Calculations on chalcopyrite CdSiAs₂ [I-42d, No. 122] (temperature: 600, bands: hse06, doping: 20) with Boltzmann transport at a constant relaxation time (r2SCAN's bands fitted to HSE06's, with spin-orbit coupling) yield a p-type Seebeck coefficient S (CRTA, p = 10²⁰ cm⁻³, T = 600 K) of 187 uV/K, a hole conductivity effective mass m*c (p = 10²⁰ cm⁻³, T = 600 K) of 0.49 m_0, a p-type Fermi surface complexity factor Nv*K* at 10²⁰ cm⁻³ and 600 K of 2.6, a (S²σ)_max for hole doping (CRTA, τ = 10 fs, T = 600 K) of 35.7 μW/(cm K²), a maximum p-type power factor along the best axis at 600 K (τ = 10 fs) of 37.1 μW/(cm K²) and a p-type power factor anisotropy at 600 K (best-axis peak over worst-axis value at the same doping) of 1.1.